Mn2N (P42/mnm) was studied in r²SCAN, where its net magnetic moment μ equals 0.00 μ_B/atom.
F8Ga2Ti (C2/m, No. 12) was studied in r²SCAN+U, where its position of the strongest infrared absorption band equals 543 cm^-1, its intensity of the strongest IR band equals 1079 km/mol, its total intensity of the IR-active modes equals 5639 km/mol and its highest polar LO phonon frequency equals 681 cm^-1.